With r2SCAN meta-GGA, we obtain for amorphous Al74Si18Y8 oxide (remark: a learned potential made the glass) a static dielectric constant of 8.443.

Calculations on Ge1 Mg1 Rh1 (I4/mmm, tetragonal) with r2SCAN meta-GGA yield an absorption cross section per particle volume (C_abs/V) for a small sphere immersed in water, 400 to 700 nm of 15 μm²/μm³ and an absorption cross section per particle volume (C_abs/V) for a small sphere immersed in water, 700 to 1350 nm of 7.4 μm²/μm³.

With AM05, we obtain for Fe7Ga (I4/mmm) (+3% biaxial strain in the (110) plane, other dimensions held) a total magnetic moment per atom of 2.1 Bohr magnetons per atom.

Calculations on Ge2 Si1 Sn1 (I4̄2d, tetragonal) with strained cells' stresses (r²SCAN) yield a longitudinal modulus M passed to AMSET of 133 GPa.